Computed values

According to r2SCAN+rVV10 and r2SCAN, silver trifluoromethanesulfonate [R-3, rhombohedral] has a mean longitudinal optical phonon energy of 30 meV.